First-principles data

Calculations on AlFeMnHf (space group F-43m) with DFT (r2SCAN) yield a Bader volume averaged over Hf sites of 14.4 Å^3, a Bader volume averaged over Mn sites of 16.1 Å^3, a Bader volume averaged over Fe sites of 17.3 Å^3 and a Bader volume averaged over Al sites of 11.8 Å^3.
With r2SCAN+rVV10, we obtain for Pm-3m LaPd3(100) on Pnma BiCuS2(001) (remark: this method failed a lab check: work of separation) an interface separation energy of 1.75 J m⁻².
Calculations on VFe2S3 (space group P21/m) with r2SCAN+rVV10 yield a Bader volume averaged over Fe sites of 11.6 Å^3, a Bader volume averaged over V sites of 9.8 Å^3 and a Bader volume averaged over S sites of 24.5 Å^3.
Calculations on Sc2Se2S (space group C2/m) with phonons at Γ and the response to a field (r2SCAN) yield a relative permittivity εr (static, AMSET input) of 22.5 and an effective polar optical phonon energy of 37 meV.
Calculations on BaUNbO6 (space group P-31c) with r2SCAN+U yield a modulus of the U atomic spin moment with SO coupling of 0.83 μB and a net spin moment with SOC of 0.93 μB per formula unit.
Calculations on CoBa2O4 (space group Pnma) with hybrid DFT (HSE06) yield a calculated band gap of 3.2 eV.
Calculations on Fe2AlGe (space group P4/mmm) with DFT (r2SCAN) yield a compression modulus of 109 GPa.
Calculations on Ba2SrCa2B3O9Cl (space group C2) (spin polarisation off) with DFT (r2SCAN) yield a calculated density of 4.05 g/cm^3 and a cohesion energy of 6.16 eV/atom.
Calculations on C10H4Br2N4S4 (space group P21/c) (at 1 GPa) with HISS yield a calculated lowest direct band-gap energy E_dir of 2.031 eV and a hole effective mass (harmonic mean over directions) of 1.051 m0.
Calculations on Ru as a dilute alloying solute in 2H graphite (C) with r2SCAN+rVV10 (remark: it replaces C) yield an impurity solution energy relative to its pure element of 5.31 eV, an enthalpy of solution at saturation of 5.31 eV and a volume change of 5.5 Å³ per solute atom.
With r2SCAN+rVV10, we obtain for Fm-3m Ir(100) on P4/nmm CaHCl(001), fit 2 (remark: this method failed a lab check: work of separation) an interface separation energy of 0.557 J m⁻².
Calculations on Lu2BaO4 (space group Cmcm) with DFT (r2SCAN) yield a band gap pressure coefficient of -16.5 meV/GPa, a calculated dE_g/d ln V of 2.19 eV, a calculated dE_g^dir/d ln V of 2.25 eV and an inverse volume compressibility of 133 GPa.
With r2SCAN+U+rVV10, we obtain for MnSb2F12 (space group P-1) a hole effective mass along the b axis of 9.5 m0.
With r2SCAN+rVV10, we obtain for F-43m BN(100) on Pbcn BiVO4(010) an interface separation energy of 3.24 J m⁻², a minimum interfacial distance of 1.50 angstrom and an interface dipole Δ of 3.62 eV.
Calculations on electrons in C6H4BrCu2N5 (space group Cc) with HSE06+SOC (remark: The electrons are so heavy that they may hop rather than move in bands, which the calculation assumes) yield a Seebeck coefficient S at T = 300 K and doping concentration 1e+18 cm⁻³ of -698 uV/K, a Seebeck coefficient S at T = 300 K and doping concentration 1e+19 cm⁻³ of -499 uV/K, a Seebeck coefficient S at T = 300 K and doping concentration 1e+20 cm⁻³ of -301 uV/K and a Seebeck coefficient S at T = 300 K and doping concentration 1e+21 cm⁻³ of -112 uV/K.
Calculations on C24H16Br4Cu2FeN8 (space group P-1) with r2SCAN+rVV10 yield a mean atomic volume of 12 A^3/atom.